First-principles data

Sc6GeSe5 (C2/m, No. 12); r²SCAN+rVV10; unit-cell volume: 487.7 Å³; number of formula units Z: 2
Ta2NbCN2 (Pm); HSE; volume of the unit cell: 69.19 Å³; number of formula units Z: 1; volume per atom: 11.53 Å³
Ag3NaFr4S4 (C2/m, No. 12); GGA-PBEsol; unit-cell volume (24 atoms): 815.6 Å³
Se (P3121); PET-OMAD-S+D3(BJ) (machine-learned potential) (remark: doubtful: it relaxed to a cell whose proportions differ from the given one's by over 8%); unit-cell volume: 67.22 Å³; number of atoms in the cell: 3
ScCl3 (R-3, No. 148); r²SCAN; volume of the conventional unit cell (hexagonal axes, Z = 6): 653.8 Å³
RuNiCu (I4mm); r²SCAN+rVV10; cell volume V: 70.88 Å³; number of formula units Z: 2
Ga4Cu3Hf2 (Cmce, No. 64); r²SCAN; volume of the unit cell: 544.3 Å³; number of atoms in the cell: 36
CdCuCsS2 (Cmme, No. 67); r²SCAN; cell volume (Z = 4): 546.3 Å³
Sn3ZrO8 (R-3, No. 148); rigid-ion Morse (force field); conventional cell volume (hexagonal axes): 404.4 Å³; number of atoms in the cell: 36
Ti2N (P63/mmc, No. 194); GGA-PBEsol; unit cell volume: 73.22 Å³; number of atoms in the cell: 6; volume per atom: 12.20 Å³
SnGaPt10 (P-1, No. 2); GGA-PBEsol; cell volume (Z = 1): 183.7 Å³
In2PAs (R3m, No. 160); GGA-PBE; volume of the unit cell (hexagonal axes): 336.2 Å³; number of atoms in the cell: 12
HfSn3S8 (P-4m2); r²SCAN+D3(BJ); unit cell volume: 269.4 Å³; number of atoms in the cell: 12
Sn3Fe2Mn (Cmmm, No. 65); r²SCAN; cell volume (12 atoms): 224.4 Å³
Er2Ba3P4S16 (Pbcn, No. 60); rVV10; unit cell volume (100 atoms): 2499 Å³
NiLa2As2 (I4/mmm, No. 139); HSE; cell volume (Z = 2): 268.1 Å³; volume per atom: 26.81 Å³
Al2PdHf (P4/mmm, No. 123); SevenNet-0 (machine-learned potential); cell volume V (Z = 1): 67.12 Å³
In2GaAsSb2 (Imm2, No. 44); GGA-PBEsol; cell volume V (12 atoms): 364.0 Å³
BiPSe3 (P21/m); SCAN+rVV10; cell volume V (Z = 2): 254.0 Å³
BiRbO3 (Pm-3m, No. 221); revPBE; volume of the conventional unit cell (Z = 1): 82.78 Å³
Pt9CoMn2 (P-3m1, No. 164); PET-OMat-S (machine-learned potential) (remark: not the ground state); unit-cell volume: 179.8 Å³; number of formula units Z: 1; volume per atom: 14.98 Å³
MnCuF4 (P21/c, No. 14); r²SCAN+U; volume of the conventional unit cell (12 atoms): 135.1 Å³
CaS3 (Pmm2, No. 25); SevenNet-0 (machine-learned potential); unit-cell volume (4 atoms): 85.49 Å³; volume per atom: 21.37 Å³
Os3CoVTa3 (R-3m, No. 166); r²SCAN; cell volume V (hexagonal axes, 24 atoms): 365.5 Å³